HfGe (#63) by r²SCAN -> E_above_hull 23 meV per atom, E_coh 5.79 eV atom⁻¹, total DOS at the Fermi energy 0.30 per eV per atom, bare Sommerfeld coefficient 1.42 mJ/(mol K²), density 11.51 g/cm³, formation energy per atom including spin-orbit coupling -0.674 eV atom⁻¹
La3Sb2Se (#70) by r2SCAN+rVV10 -> E_above_hull 0.0 meV per atom, E_coh 5.28 eV atom⁻¹, total DOS at the Fermi energy 0.34 per eV per atom, bare Sommerfeld coefficient 4.74 mJ/(mol K²), density 6.28 g/cm³, formation energy per atom including spin-orbit coupling -1.786 eV atom⁻¹
LuBiO4 (#15) by r²SCAN -> heat capacity at 50 K and constant volume 24.6 J/(mol K), heat capacity at 100 K and constant volume 55.2 J/(mol K), heat capacity at 200 K and constant volume 97.2 J/(mol K), heat capacity at 298 K and constant volume 118.8 J/(mol K), heat capacity at 600 K and constant volume 140.4 J/(mol K), heat capacity at 1000 K and constant volume 146.4 J/(mol K)
Ba2LaAlTe5 (Cmc21) by r2SCAN+rVV10 -> heat capacity at 50 K and constant volume 123.3 J/(mol K), heat capacity at 100 K and constant volume 180.9 J/(mol K), heat capacity at 200 K and constant volume 210.6 J/(mol K), heat capacity at 298 K and constant volume 217.8 J/(mol K), heat capacity at 600 K and constant volume 222.3 J/(mol K), heat capacity at 1000 K and constant volume 224.1 J/(mol K)
NiSnF6 (#148) by r2SCAN+U -> S_vib(50 K) 13.6 J/(mol K), S_vib(100 K) 50.4 J/(mol K), S_vib(200 K) 126.4 J/(mol K), S_vib(298 K) 187.2 J/(mol K), S_vib(600 K) 312.0 J/(mol K), S_vib(1000 K) 410.4 J/(mol K)
CoNb2O6 (#60) by r2SCAN+U -> heat capacity at 50 K and constant volume 18.9 J/(mol K), heat capacity at 100 K and constant volume 64.8 J/(mol K), heat capacity at 200 K and constant volume 133.2 J/(mol K), heat capacity at 298 K and constant volume 169.2 J/(mol K), heat capacity at 600 K and constant volume 207.0 J/(mol K), heat capacity at 1000 K and constant volume 217.8 J/(mol K)
Sr2MnFeO6 (Fm-3m) by r2SCAN+U -> E_above_hull 26 meV per atom, total DOS at the Fermi energy 0.31 per eV per atom, bare Sommerfeld coefficient 7.3 mJ/(mol K²), density 5.57 g/cm³
Sc2Se3 (#11) by r2SCAN+rVV10 -> S_vib(50 K) 16.5 J/(mol K), S_vib(100 K) 56.0 J/(mol K), S_vib(200 K) 122.5 J/(mol K), S_vib(298 K) 167.5 J/(mol K), S_vib(600 K) 252.0 J/(mol K), S_vib(1000 K) 315.0 J/(mol K)
Ca4AgGa (#123) by r²SCAN -> E_above_hull 52 meV per atom, E_coh 2.61 eV atom⁻¹, total DOS at the Fermi energy 0.83 per eV per atom, bare Sommerfeld coefficient 11.82 mJ/(mol K²), density 3.06 g/cm³
Hf3AlN (Cmcm) by r2SCAN, harmonic, at constant volume -> constant-volume heat capacity at 298 K (r2SCAN, harmonic approximation) 109.0 J/(mol K); vs experiment: Hf3AlN (phase not stated): heat capacity 124 J/(mol K) (ceramic, 298 K)
Mg2IrCu (#225) by r²SCAN -> E_above_hull 34 meV per atom, E_coh 3.87 eV atom⁻¹, total DOS at the Fermi energy 0.33 per eV per atom, bare Sommerfeld coefficient 3.12 mJ/(mol K²), density 8.53 g/cm³, formation energy per atom including spin-orbit coupling -0.238 eV atom⁻¹
ordered Mg0.5Cd0.5S (#122) by r²SCAN -> S_vib(50 K) 8.0 J/(mol K), S_vib(100 K) 21.0 J/(mol K), S_vib(200 K) 44.2 J/(mol K), S_vib(298 K) 61.2 J/(mol K), S_vib(600 K) 94.2 J/(mol K), S_vib(1000 K) 119.2 J/(mol K)
Zn11Sn (#141) by r²SCAN -> E_above_hull 61 meV per atom, E_coh 1.56 eV atom⁻¹, total DOS at the Fermi energy 0.21 per eV per atom, bare Sommerfeld coefficient 6.0 mJ/(mol K²), density 7.36 g/cm³, formation energy per atom including spin-orbit coupling 0.062 eV atom⁻¹
Y8GaTe4S3 (R-3m) by r2SCAN+rVV10 -> E_above_hull 23 meV per atom, E_coh 5.34 eV atom⁻¹, total DOS at the Fermi energy 0.26 per eV per atom, bare Sommerfeld coefficient 9.8 mJ/(mol K²), density 5.65 g/cm³, formation energy per atom including spin-orbit coupling -1.767 eV atom⁻¹
K3PtH5 (#127) by r²SCAN -> heat capacity at 50 K and constant volume 58.5 J/(mol K), heat capacity at 100 K and constant volume 90.9 J/(mol K), heat capacity at 200 K and constant volume 121.5 J/(mol K), heat capacity at 298 K and constant volume 143.1 J/(mol K), heat capacity at 600 K and constant volume 180.9 J/(mol K), heat capacity at 1000 K and constant volume 202.5 J/(mol K)
SrCaCdP2 (Cmc21) by r2SCAN+rVV10 -> S_vib(50 K) 18.0 J/(mol K), S_vib(100 K) 57.0 J/(mol K), S_vib(200 K) 122.0 J/(mol K), S_vib(298 K) 167.0 J/(mol K), S_vib(600 K) 251.5 J/(mol K), S_vib(1000 K) 314.5 J/(mol K)
La3InSe2 (Immm) by r2SCAN+rVV10 -> E_above_hull 51 meV per atom, E_coh 5.14 eV atom⁻¹, total DOS at the Fermi energy 0.29 per eV per atom, bare Sommerfeld coefficient 4.20 mJ/(mol K²), density 6.26 g/cm³
Mg2SnSiN4 (#121) by r²SCAN -> heat capacity at 50 K and constant volume 11.2 J/(mol K), heat capacity at 100 K and constant volume 38.4 J/(mol K), heat capacity at 200 K and constant volume 93.6 J/(mol K), heat capacity at 298 K and constant volume 132.8 J/(mol K), heat capacity at 600 K and constant volume 177.6 J/(mol K), heat capacity at 1000 K and constant volume 191.2 J/(mol K)
Ti3Mo2Co (#123) by r²SCAN -> E_above_hull 72 meV per atom, E_coh 5.15 eV atom⁻¹, total DOS at the Fermi energy 1.00 per eV per atom, bare Sommerfeld coefficient 14.10 mJ/(mol K²), density 7.31 g/cm³
BaIrRhO6 (#149), ε_[0001] = -0.5%, uniaxial by PBEsol+DMFT -> Sommerfeld parameter γ 8.190 mJ/(mol K²)
Fe10AlB3 (Fm-3m) by r²SCAN -> E_above_hull 90 meV per atom, E_coh 5.04 eV atom⁻¹, total DOS at the Fermi energy 0.44 per eV per atom, bare Sommerfeld coefficient 14.6 mJ/(mol K²), density 6.82 g/cm³
Ta3TiMn8In4 (#221) by PBEsol+DMFT -> Sommerfeld parameter γ 184.3 mJ/(mol K²)
ZrPtZn3 (P21/m) by r²SCAN -> E_above_hull 82 meV per atom, E_coh 3.66 eV atom⁻¹, total DOS at the Fermi energy 0.46 per eV per atom, bare Sommerfeld coefficient 5.40 mJ/(mol K²), density 10.18 g/cm³, formation energy per atom including spin-orbit coupling -0.493 eV atom⁻¹
Ba7Sn(BO3)6 (#148) by r²SCAN -> S_vib(50 K) 80 J/(mol K), S_vib(100 K) 230 J/(mol K), S_vib(200 K) 496 J/(mol K), S_vib(298 K) 698 J/(mol K), S_vib(600 K) 1139 J/(mol K), S_vib(1000 K) 1510 J/(mol K)